Computed values

CsNaGa2H8 (space group R-3) by r2SCAN => vibrational entropy (50 K) 52 J/(mol K), vibrational entropy (100 K) 110 J/(mol K), vibrational entropy (200 K) 193 J/(mol K), vibrational entropy (298 K) 256 J/(mol K), vibrational entropy (600 K) 392 J/(mol K), vibrational entropy (1000 K) 518 J/(mol K)
Sc2InGaN4 (space group R-3m) by PET-OMAD-S (machine-learned potential) => entropy at 298.15 K 154.40 J/(mol K)
tetragonal ZrNbPd (space group #129) by r2SCAN => energy above hull 36 meV/atom, cohesive energy 5.82 eV/atom, states at Fermi level 0.65 per eV per atom, unenhanced Sommerfeld coefficient 4.59 mJ/(mol K²), density 8.72 g/cm³
cubic ordered Ga0.25Al0.75N (space group #215) by first-order quasi-harmonic phonons in HSE06 (with r2SCAN's k-mesh correction) => mean linear thermal expansion at 300 K by HSE06 3.1 10⁻⁶/K, mean linear thermal expansion from 300 to 1000 K by HSE06 4.9 10⁻⁶/K, mean Grüneisen parameter at 300 K by HSE06 0.79, thermal pressure coefficient at 300 K by HSE06 1.90 MPa/K, Reuss bulk modulus at 300 K by HSE06 203.1 GPa, heat capacity at constant pressure at 300 K by HSE06 31.2 J/(mol K)
r-TiAl2 by PBEsol+DMFT => electronic heat capacity coefficient γ 2.526 mJ/(mol K²)
monoclinic NbAl (space group #11) by r2SCAN => energy above hull 56 meV/atom, cohesive energy 5.36 eV/atom, states at Fermi level 0.50 per eV per atom, unenhanced Sommerfeld coefficient 2.36 mJ/(mol K²), density 5.95 g/cm³
tetragonal Nb2Pb (space group #139) by PBEsol+DMFT => electronic heat capacity coefficient γ 3.498 mJ/(mol K²)
tetragonal SrIrPtSn2 (space group #129) by r2SCAN => energy above hull 20 meV/atom, cohesive energy 4.90 eV/atom, states at Fermi level 0.53 per eV per atom, unenhanced Sommerfeld coefficient 6.30 mJ/(mol K²), density 10.34 g/cm³, formation energy with spin-orbit coupling -0.645 eV/atom
tetragonal TiNbSi2As2 (space group #99) by PBEsol+DMFT => electronic heat capacity coefficient γ 4.902 mJ/(mol K²)
orthorhombic Lu2Co3Ga9 (space group #63) by r2SCAN => energy above hull 0.0 meV/atom, cohesive energy 3.89 eV/atom, states at Fermi level 0.34 per eV per atom, unenhanced Sommerfeld coefficient 11.1 mJ/(mol K²), density 9.14 g/cm³
Ca2LaRhO6 (space group P21/c) by r2SCAN => energy above hull 109 meV/atom, cohesive energy 5.50 eV/atom, states at Fermi level 0.16 per eV per atom, unenhanced Sommerfeld coefficient 3.8 mJ/(mol K²), density 5.11 g/cm³
monoclinic GaNbO3 (space group #7) by PET-MAD, harmonic, at constant volume, on a structure that the potential relaxed and DFT didn't => harmonic heat capacity at 298 K by a learned potential 98.0 J/(mol K)
monoclinic La2PdZn (space group #11) by r2SCAN => energy above hull 29 meV/atom, cohesive energy 3.92 eV/atom, states at Fermi level 0.81 per eV per atom, unenhanced Sommerfeld coefficient 7.68 mJ/(mol K²), density 7.00 g/cm³
cubic TiS2 (space group #227) by PET-OMAD-S (machine-learned potential) => lowest optical phonon at the zone centre (negative if imaginary) 99.60 cm⁻¹, mean linear thermal expansion coefficient at 300 K 18.11 10⁻⁶/K, mean Grüneisen parameter at 300 K 1.329, heat capacity at constant pressure at 300 K 68.64 J/(mol K), entropy at 298.15 K 79.68 J/(mol K) [observed: TiS2 (A (low-temperature solid), P-3m1): heat capacity 67.91 J/(mol K) (298 K); TiS2 (C6, P-3m1): linear thermal expansion coefficient 9.6 10⁻⁶/K (along a, 298 K, Ti1+xS2, x near 0); TiS2 (α, P-3m1): standard entropy 18.73 cal/(mol K) (298 K)]
Heusler TiCo2Ge, ε_biax = +2% in the (110) plane, all other strains zero by PBEsol+DMFT => electronic heat capacity coefficient γ 28.332 mJ/(mol K²)
BaSr2O3 (space group Immm) by r2SCAN => vibrational entropy (50 K) 16.8 J/(mol K), vibrational entropy (100 K) 57.6 J/(mol K), vibrational entropy (200 K) 130.8 J/(mol K), vibrational entropy (298 K) 183.0 J/(mol K), vibrational entropy (600 K) 282.6 J/(mol K), vibrational entropy (1000 K) 358.2 J/(mol K)
orthorhombic Ba4FeRuO8 (space group #65) by r2SCAN+U => isochoric heat capacity (50 K) 64 J/(mol K), isochoric heat capacity (100 K) 153 J/(mol K), isochoric heat capacity (200 K) 253 J/(mol K), isochoric heat capacity (298 K) 297 J/(mol K), isochoric heat capacity (600 K) 335 J/(mol K), isochoric heat capacity (1000 K) 343 J/(mol K)
orthorhombic MgZn2Al (space group #63) by r2SCAN => energy above hull 99 meV/atom, cohesive energy 2.09 eV/atom, states at Fermi level 0.18 per eV per atom, unenhanced Sommerfeld coefficient 1.72 mJ/(mol K²), density 4.43 g/cm³
orthorhombic Mn3B4 (space group #71), ε_biax = -2.4% in the (100) plane, all other strains zero by PBEsol+DMFT => electronic heat capacity coefficient γ 54.285 mJ/(mol K²)
orthorhombic LaMgNiCd (space group #36) by r2SCAN => energy above hull 4 meV/atom, cohesive energy 3.15 eV/atom, states at Fermi level 0.53 per eV per atom, unenhanced Sommerfeld coefficient 5.04 mJ/(mol K²), density 6.37 g/cm³
rhombohedral TiPt2Al4 (space group #166) by PBEsol+DMFT => electronic heat capacity coefficient γ 21.945 mJ/(mol K²)
WV2S5Te (space group Cm) by PBEsol+DMFT => electronic heat capacity coefficient γ 32.328 mJ/(mol K²)
YSc(AsO4)2 (space group I-4m2) by r2SCAN => isochoric heat capacity (50 K) 28 J/(mol K), isochoric heat capacity (100 K) 91 J/(mol K), isochoric heat capacity (200 K) 174 J/(mol K), isochoric heat capacity (298 K) 217 J/(mol K), isochoric heat capacity (600 K) 271 J/(mol K), isochoric heat capacity (1000 K) 288 J/(mol K)
cubic Ca2PdRh (space group #225) by PBEsol+DMFT => electronic heat capacity coefficient γ 3.216 mJ/(mol K²)
tetragonal Ca3In2 (space group #136) by r2SCAN => energy above hull 16 meV/atom, cohesive energy 2.71 eV/atom, states at Fermi level 0.58 per eV per atom, unenhanced Sommerfeld coefficient 6.85 mJ/(mol K²), density 3.72 g/cm³
Ir12CoRu2 (space group I4/m) by PBEsol+DMFT => electronic heat capacity coefficient γ 40.30 mJ/(mol K²)
tetragonal Nd2MgCu2 (space group #127) by r2SCAN => vibrational entropy (50 K) 33.5 J/(mol K), vibrational entropy (100 K) 89.0 J/(mol K), vibrational entropy (200 K) 164.5 J/(mol K), vibrational entropy (298 K) 212.0 J/(mol K), vibrational entropy (600 K) 298.0 J/(mol K), vibrational entropy (1000 K) 361.5 J/(mol K)
Ti6CSb2 (space group Fm-3m) by PBEsol+DMFT => electronic heat capacity coefficient γ 34.560 mJ/(mol K²)
hexagonal Co3Si (space group #194), uniaxial strain ε = +2.4% along [0001] by PBEsol+DMFT => electronic heat capacity coefficient γ 20.256 mJ/(mol K²)
Co8Al (space group I4/mmm), (001) surface, 3.5 Å film by PBEsol+DMFT => electronic heat capacity coefficient γ 577.53 mJ/(mol K²)
tetragonal Sr5IrSnN2 (space group #123) by r2SCAN+rVV10 => energy above hull 15 meV/atom, cohesive energy 4.12 eV/atom, states at Fermi level 0.15 per eV per atom, unenhanced Sommerfeld coefficient 3.24 mJ/(mol K²), density 5.20 g/cm³, formation energy with spin-orbit coupling -0.744 eV/atom
tetragonal MnGa2Se4 (space group #121) by r2SCAN => isochoric heat capacity (50 K) 58.8 J/(mol K), isochoric heat capacity (100 K) 114.1 J/(mol K), isochoric heat capacity (200 K) 154.7 J/(mol K), isochoric heat capacity (298 K) 165.2 J/(mol K), isochoric heat capacity (600 K) 172.2 J/(mol K), isochoric heat capacity (1000 K) 173.6 J/(mol K)